DFT results

CoCO3 (space group R-3c) by revPBE => ΔHf -1.0 eV atom⁻¹; vs experimental value: formation enthalpy -713 kJ/mol (298 K)
K3MnRh3S8 (space group R-3m) by DFT-HSE06 => calculated Eg^dir 1.33 eV